| Compound | Space group | Theory | Remark | Formation energy [eV per atom] | experimental value |
|---|---|---|---|---|---|
| FeCoNi2Pt4 | I4/mmm | r2SCAN | - | -0.22 | - |
| RbKIn2Pb2 | P4mm | r2SCAN | - | -0.30 | - |
| monoclinic CaV2P2O8 | C2/c, no. 15 | r2SCAN+U | - | -2.69 | - |
| VBeSi4 | I4/mcm | r2SCAN | - | 0.10 | - |
| rhombohedral La2ZnTiO6 (lanthanum zinc titanium oxide) | R-3, no. 148 | r2SCAN | - | -3.26 | - |
| tetragonal Sc-Hf-Ni compound Sc3HfNi4 | I4/mmm, no. 139 | r2SCAN | - | -0.46 | - |
| haidingerite (CaHAsO4·H2O) | - | r2SCAN+rVV10 | - | -1.76 | formation enthalpy = -1715.4 kJ/mol for CaHAsO4(H2O) |
| Fe3TiV2(PO4)6 | P1 | r2SCAN+U | - | -2.42 | - |
| monoclinic GeP | C2/m | r2SCAN+D4 | - | -0.02 | formation enthalpy = -21 kJ/mol (298.15 K) |
| orthorhombic Pd4SnSb3 (palladium tin antimonide) | Imm2, no. 44 | r2SCAN | - | -0.45 | - |
| CdI2-type SiS2 | P-3m1 | HSE06+D3 | - | -0.71 | SiS2 (Ibam): formation enthalpy = -250.6 kJ/mol (298 K) |
| tetragonal Ba2IrSnN (barium iridium tin nitride) | P4/mmm, no. 123 | r2SCAN+rVV10 | - | -0.63 | - |
| orthorhombic SrZnO2 (strontium zinc oxide) | Cmcm, no. 63 | WC | doubtful: it includes the strain energy of another functional's geometry | -2.15 | - |
| Pb5C2Ge3 | R3m | HSE06 | doubtful: it includes the strain energy of another functional's geometry | 0.94 | - |
| monoclinic LiAlV2O4 (lithium aluminum vanadium oxide) | P2/m, no. 10 | r2SCAN+U | - | -2.50 | - |
| Sr2RhZn | Amm2 | PBEsol | - | -0.25 | - |